First-principles data

CaIrGa4 in Pmma | DFT-r2SCAN | computed band-gap energy: 0.00 eV
ZnB2C8N8 (zinc tetracyanoborate) in P-3m1, #164 | DFT-HSE06 | computed band-gap energy: 7.33 eV
Cm2(CN2)3 in C2/m, #12 | DFT-HSE06 | computed band-gap energy: 3.72 eV
wurtz-kesterite copper zinc silicon sulfide, uniaxially strained by +1% along [100] | DD-RSH-CAM | computed band-gap energy: 3.65 eV; vs experimental value: unstrained Cu2ZnSiS4 (orthorhombic, wurtzite-derived, Pmn21): band gap = 2.94 eV
NbTaCoO6 in P4_2nm, #102 | DFT-HSE06 | computed band-gap energy: 3.47 eV
zinc-blende cadmium sulfide in F-43m, #216, [110], [001] shear strain component = +0.75% | DFT-HSE06 | computed band-gap energy: 2.08 eV; vs experimental value: unstrained CdS (zincblende, F-43m): band gap = 2.4 eV (300 K, direct)
HfCrAs2 in P-3m1, #164, under biaxial strain of -1% in the (0001) plane | HSEsol | computed band-gap energy: 0.00 eV
CuPtCsH6 in P312, #149 | DFT-HSE06 | computed band-gap energy: 2.42 eV
AuLaBa2 in P4/mmm, #123 | BEEF-vdW | computed band-gap energy: 0.00 eV
PdRuY4 in C2/c, #15 | DFT-r2SCAN | computed band-gap energy: 0.00 eV
TaHfN in P4/nmm, #129 | DFT-PBEsol | computed band-gap energy: 0.00 eV
In4P2AsSb in I-4, #82 | DFT-HSE06 | computed band-gap energy: 0.77 eV
CdSb2 in Pna2_1, #33 | DFT-HSE06 | computed band-gap energy: 1.24 eV
ZnGaScO4 in R3m, #160, +1.5% biaxial strain parallel to (0001), zero out-of-plane strain | HISS | computed band-gap energy: 5.04 eV
Be2CaAs2 in P-3m1, #164 | DFT-HSE06 | computed band-gap energy: 1.26 eV
Tl3LaS3 in P21/m | DD-RSH-CAM with spin-orbit coupling | computed band-gap energy: 1.99 eV
Sn2NiMgO6 in R3, #146, alternating spin-up and spin-down (10-10) planes | DFT-r2SCAN | computed band-gap energy: 2.20 eV
TiGa3AlO8 in Cm, #8, at 15 GPa | DFT-PBEsol | computed band-gap energy: 2.87 eV
CuC4N3 in Ima2, #46 | sX-LDA | computed band-gap energy: 4.23 eV
NiAg2KCl8 in P-1, #2 | DFT-HSE06 | computed band-gap energy: 0.00 eV
AuNi2Pd9 in P4/mmm, #123, at 3 GPa | DFT (LDA) | computed band-gap energy: 0.00 eV
LiLuMg12Se13S in P3m1 | DFT-HSE06 | computed band-gap energy: 0.80 eV
Mn2PaTaO8 in Imm2 | DFT-HSE06 | computed band-gap energy: 1.77 eV
Pt3MnSe8 in R-3m, #166 | DFT-HSE06 | computed band-gap energy: 0.16 eV